DFT results

Cs2CaCu3F12 (space group R-3m) was studied in HSE06 hybrid DFT, where its theoretical bandgap E<sub>g</sub> for a single spin orientation equals 2.16 eV.

Within HSE06 hybrid DFT, EuMn7O12 (space group Im-3) is found to have a theoretical bandgap E<sub>g</sub> for a single spin orientation of 5.01 eV.